DFT results

- WTa (Cmme, No. 67): PET-OMAD-S (machine-learned potential) unit cell volume (8 atoms) 132.8 Å³
- Mg$_{2}$PbF$_{6}$ (P$\bar{3}$1m, No. 162): r2SCAN+rVV10 unit cell volume 123.7 Å³, number of atoms in the cell 9
- AlGaAu$_{2}$O$_{4}$ (P$\bar{3}$m1, No. 164): PBE unit cell volume 95.96 Å³, number of atoms in the cell 8, volume per atom 11.99 Å³
- ZnCaOSe (P6$_{3}$mc, No. 186): r2SCAN unit cell volume 149.6 Å³, number of atoms in the cell 8
- Cd$_{2}$Na$_{2}$RbCsO$_{4}$ (C2, No. 5): r2SCAN unit cell volume 371.5 Å³, number of formula units Z 2
- PaSc$_{3}$Na$_{3}$Se$_{8}$ (R$\bar{3}$m, No. 166): r2SCAN+rVV10 unit cell volume (hexagonal axes) 1112 Å³, number of formula units Z 3, volume per atom 24.71 Å³
- Nb (Im-3m): rev-vdW-DF2 unit cell volume 36.17 Å³, number of atoms in the cell 2
- PtNiFe$_{4}$ (P3m1, No. 156): r2SCAN unit cell volume (Z = 1) 75.30 Å³, volume per atom 12.55 Å³
- Ca8AgAu3 (P422): r2SCAN unit cell volume (Z = 1) 358.0 Å³, volume per atom 29.83 Å³
- GaAuScHf (F$\bar{4}$3m, No. 216): PET-OMat-S (machine-learned potential) unit cell volume 310.2 Å³, number of formula units Z 4
- AuSb2 (Pa-3): LDA unit cell volume (12 atoms) 297.7 Å³
- Cr$_{3}$SeBr$_{7}$ (P3m1, No. 156): r2SCAN+rVV10 unit cell volume 278.1 Å³, number of atoms in the cell 11
- Zr$_{3}$CN$_{2}$ (Immm, No. 71): PBE unit cell volume 150.3 Å³, number of atoms in the cell 12
- TiV3Zn2C2 (P3m1): r2SCAN unit cell volume (Z = 1) 97.92 Å³
- Pd$_{3}$CaBa$_{2}$O$_{6}$ (Fmmm, No. 69): r2SCAN+rVV10 unit cell volume (96 atoms) 1485 Å³
- α-GeSe: rev-vdW-DF2 unit cell volume (Z = 4) 187.2 Å³, volume per atom 23.40 Å³
- Ru$_{4}$C$_{2}$SSe (P$\bar{6}$m2, No. 187): PBEsol unit cell volume (8 atoms) 100.9 Å³
- MoNiMn$_{2}$O$_{6}$ (R3, No. 146): PBEsol (remark: doubtful) unit cell volume (hexagonal axes, 30 atoms) 293.8 Å³
- CsFeO2 (Cmce): r2SCAN+U unit cell volume 633.6 Å³, number of formula units Z 8
- NiPtCa$_{2}$Ge$_{2}$ (P$\bar{4}$m2, No. 115): PET-OMat-S (machine-learned potential) unit cell volume 123.2 Å³, number of atoms in the cell 6
- CaGa2Bi2O7 (R32): r2SCAN unit cell volume (hexagonal axes, Z = 3) 584.1 Å³
- Pb$_{5}$STe$_{4}$ (C2/m, No. 12): PBEsol unit cell volume (20 atoms) 632.8 Å³
- ZrSe2 (Fm-3m): GFN1-xTB (tight binding) unit cell volume (12 atoms) 277.9 Å³, volume per atom 23.16 Å³
- Nb2Al (P42/mnm): r2SCAN unit cell volume (Z = 10) 512.7 Å³